r2SCAN meta-GGA run on YCoAl2 (space group Cmcm) finished: rigidity modulus = 52 GPa, elastic modulus = 131 GPa
r2SCAN meta-GGA run on EuSbO4 (space group C2/c) finished: rigidity modulus = 75 GPa, elastic modulus = 191 GPa
r2SCAN+rVV10 run on Au2P3 (space group C2/m) finished: rigidity modulus = 36 GPa, elastic modulus = 96 GPa
r2SCAN meta-GGA run on YIn2 (space group P63/mmc) finished: rigidity modulus = 30 GPa, elastic modulus = 78 GPa
r2SCAN+U run on Ba2NiWO6 (space group Fm-3m) finished: rigidity modulus = 77 GPa, elastic modulus = 196 GPa
DFT (PBE) run on A15 Nb3Ge finished: rigidity modulus = 57.6 GPa, elastic modulus = 156 GPa
r2SCAN meta-GGA run on Gd2NH2 (space group P-3m1) finished: rigidity modulus = 69 GPa, elastic modulus = 172 GPa
r2SCAN meta-GGA run on MgTiCo4B4 (space group P4/mmm) finished: rigidity modulus = 132 GPa, elastic modulus = 329 GPa
DFT (PBE) run on Zr2O3S (space group P4/nmm) finished: rigidity modulus = 96 GPa, elastic modulus = 247 GPa